formula, space group, method, result
Nb-W compound NbW, "P3m1, No. 156", DFT-r2SCAN, unit cell volume 104.4 Å³; number of formula units Z 3
Sr-Mg-Cu compound SrMg2Cu2, "I4/mmm, No. 139", PET-OMat-S (machine-learned potential), volume of the conventional unit cell (Z = 2) 223.1 Å³
Ag-In compound Ag5In, "P-62m, No. 189", DFT-r2SCAN, volume of the unit cell (6 atoms) 107.7 Å³
lead zirconium tin oxide PbZr23Sn8O64, "P-42m, No. 111", DFT-r2SCAN, cell volume V (Z = 1) 1084 Å³
Hf-Pd-Zn compound HfPd3Zn2, "P4/mmm, No. 123", r2SCAN+D3(BJ), cell volume V 91.52 Å³; number of formula units Z 1
Na2Cd2PoO6, "C2/m, No. 12", DFT-r2SCAN, conventional cell volume (22 atoms) 313.1 Å³; volume per atom 14.23 Å³
SrCrCmZrO6, "R3m, No. 160", r2SCAN+U, conventional cell volume (hexagonal axes) 388.2 Å³; number of atoms in the cell 30; volume per atom 12.94 Å³
Zr3NiPt2, Cmcm, DFT-r2SCAN, conventional cell volume (Z = 4) 439.7 Å³; volume per atom 18.32 Å³